{"compound": "Nb₆NiRu", "space_group": "Pm3̄, cubic", "method": "r2SCAN meta-GGA", "E_hull [meV atom⁻¹]": 42, "cohesive energy [eV/atom]": 6.34, "DOS at the Fermi level [per eV per atom]": 0.83, "Sommerfeld constant without mass enhancement [mJ/(mol K²)]": 15.76, "volumetric mass density [g/cm^3]": 8.93}
{"compound": "AlNbTi₄", "space_group": "Cmcm, orthorhombic", "method": "r2SCAN meta-GGA", "E_hull [meV atom⁻¹]": 67, "cohesive energy [eV/atom]": 4.93, "DOS at the Fermi level [per eV per atom]": 0.39, "Sommerfeld constant without mass enhancement [mJ/(mol K²)]": 5.46, "volumetric mass density [g/cm^3]": 5.08}